{"compound": "cubic Ca3Ti2Si3O12", "space_group": "Ia-3d, No. 230", "method": "r2SCAN+U", "EFG Vzz (Ca) [×10²¹ V/m²]": -3.45, "ηQ(Ca)": 0.27, "absolute value of the nuclear quadrupole coupling constant of calcium [MHz]": 3.41, "Ca NQR frequency ν_NQR (highest line) [MHz]": 0.724, "EFG Vzz (Ti) [×10²¹ V/m²]": -7.39, "ηQ(Ti)": 0.00}
{"compound": "tetragonal Sc2RhPd", "space_group": "P4/mmm, No. 123", "method": "DFT (PBEsol)", "volume [A^3/atom]": 16.8}
{"compound": "orthorhombic Sr2NiPt", "space_group": "Amm2, No. 38", "method": "r2SCAN meta-GGA", "dNN(Ni–Pt) [Å]": 2.41, "dNN(Sr–Ni) [Å]": 3.01, "dNN(Sr–Pt) [Å]": 3.07}
{"compound": "Mg5Pd", "space_group": "P-62m", "method": "r2SCAN meta-GGA", "EFG Vzz (Pd) [×10²¹ V/m²]": 0.09, "ηQ(Pd)": 0.00, "absolute value of the nuclear quadrupole coupling constant of palladium [MHz]": 1.50, "Pd NQR frequency ν_NQR (highest line) [MHz]": 0.449}